First-principles data

With SevenNet-l3i5+D3(BJ) (machine-learned potential), we obtain for CaY2O4 (Fd-3m) a volume of the unit cell of 889.9 Å³ and a number of formula units Z of 8.

Calculations on rhombohedral Zr$_2$H$_3$S$_2$ (R3m) with r2SCAN meta-GGA yield a volume of the unit cell (hexagonal axes, 21 atoms) of 255.8 Å³.

With r2SCAN meta-GGA, we obtain for tetragonal ZrHf$_4$Co (P4/mmm) a volume of the unit cell (Z = 1) of 120.4 Å³.

Calculations on trigonal MoTa$_2$ (P$\bar{3}$m1) with PET-OMat-S (machine-learned potential) yield a volume of the unit cell of 52.10 Å³ and a number of atoms in the cell of 3.

With DFT (PBEsol), we obtain for NaHg2GaS4 (I-42m) a volume of the unit cell of 389.7 Å³, a number of formula units Z of 2 and a volume per atom of 24.36 Å³.

Calculations on orthorhombic RbLiNpTe$_3$ (Cmcm) with r²SCAN+rVV10 yield a volume of the unit cell (24 atoms) of 813.1 Å³ and a volume per atom of 33.88 Å³.

Calculations on MnPt7N16 (R-3) with r2SCAN meta-GGA yield a volume of the unit cell (hexagonal axes, Z = 3) of 666.7 Å³.

With DFT (PBE), we obtain for ordered Hf$_{0.5}$Zr$_{0.5}$O$_2$ (P2$_1$/c) a volume of the unit cell of 153.0 Å³, a number of atoms in the cell of 12 and a volume per atom of 12.75 Å³.

Calculations on tetragonal GeY$_2$S$_4$ (I$\bar{4}$m2) with DFT (PBEsol) yield a volume of the unit cell of 318.8 Å³, a number of atoms in the cell of 14 and a volume per atom of 22.77 Å³.

Calculations on tetragonal KPdMoF$_6$ (P4/nmm) with r²SCAN+U yield a volume of the unit cell of 299.0 Å³, a number of formula units Z of 2 and a volume per atom of 16.61 Å³.

Calculations on hexagonal SrPt$_3$Ga$_2$ (P6/mmm) with PET-OMAD-S (machine-learned potential) yield a volume of the unit cell (6 atoms) of 108.2 Å³.

With r2SCAN meta-GGA, we obtain for hexagonal AgNiAl$_2$ (P$\bar{6}$m2) a volume of the unit cell (Z = 1) of 57.15 Å³.

With PET-OMat-S (machine-learned potential), we obtain for rhombohedral B$_7$N$_6$Sb (R3m) a volume of the unit cell (hexagonal axes) of 316.9 Å³ and a number of formula units Z of 3.

With r²SCAN+U, we obtain for monoclinic KHfTi$_2$O$_6$ (P2$_1$) a volume of the unit cell of 228.0 Å³ and a number of formula units Z of 2.

Calculations on orthorhombic Rh$_6$AuIn$_5$ (Cmmm) with r2SCAN meta-GGA yield a volume of the unit cell of 391.0 Å³ and a number of atoms in the cell of 24.

With DFT (PBEsol), we obtain for trigonal Ca$_2$PbSe$_3$ (P$\bar{3}$m1) a volume of the unit cell (Z = 1) of 159.2 Å³.

Calculations on tetragonal U$_2$Pt$_2$Sn (P4/mbm) with rVV10 yield a volume of the unit cell of 231.2 Å³, a number of atoms in the cell of 10 and a volume per atom of 23.12 Å³.

Calculations on monoclinic MnGeS$_4$ (C2/m) with rVV10 yield a volume of the unit cell (Z = 2) of 228.2 Å³ and a volume per atom of 19.02 Å³.

Calculations on PdAu2In (Fm-3m) with LAK yield a volume of the unit cell (Z = 4) of 305.3 Å³.

Calculations on trigonal BaAg$_2$MnV$_2$O$_8$ (P$\bar{3}$) with HSE06+D3 yield a volume of the unit cell of 189.8 Å³ and a number of formula units Z of 1.

Calculations on rhombohedral MoZn$_3$Ga$_3$ (R$\bar{3}$m) with r2SCAN meta-GGA yield a volume of the unit cell (hexagonal axes, 21 atoms) of 334.9 Å³ and a volume per atom of 15.95 Å³.

With DFT (PBEsol), we obtain for In3AlN4 (Pm) a volume of the unit cell of 112.7 Å³ and a number of formula units Z of 1.

With PET-OMat-S (machine-learned potential), we obtain for TiNbO4 (Cmmm) a volume of the unit cell of 138.0 Å³ and a number of atoms in the cell of 12.

With DFT (PBEsol), we obtain for NiInSn (Cm) a volume of the unit cell of 348.3 Å³, a number of atoms in the cell of 18 and a volume per atom of 19.35 Å³.

Calculations on tetragonal CdPb$_2$S$_2$Se (I4/mmm) with r2SCAN meta-GGA yield a volume of the unit cell (12 atoms) of 306.7 Å³ and a volume per atom of 25.56 Å³.

With r2SCAN meta-GGA, we obtain for orthorhombic Sr$_2$PtO$_4$ (Pbam) a volume of the unit cell (Z = 2) of 199.8 Å³.

Calculations on monoclinic CrFeP$_4$ (P2/m) with r2SCAN meta-GGA yield a volume of the unit cell of 82.26 Å³ and a number of formula units Z of 1.

Calculations on tetragonal Y$_2$MgGa$_2$ (P4/mbm) with DFT (PBE) yield a volume of the unit cell of 235.0 Å³ and a number of formula units Z of 2.

With HSE06+D3(BJ), we obtain for C8H6N2S6 (P21/c) a volume of the unit cell (44 atoms) of 588.6 Å³.

Calculations on monoclinic Pd$_2$Au$_5$Ag$_2$ (C2/m) with PET-OMAD-S (machine-learned potential) yield a volume of the unit cell of 292.7 Å³, a number of atoms in the cell of 18 and a volume per atom of 16.26 Å³.

Calculations on orthorhombic barium metaplumbate (Imma) with r2SCAN meta-GGA yield a volume of the unit cell of 315.8 Å³ and a number of atoms in the cell of 20.

Calculations on orthorhombic Pd$_6$CoAl$_2$ (Fmmm) with HSE06 hybrid DFT (remark: not the ground state) yield a volume of the unit cell (Z = 4) of 517.0 Å³.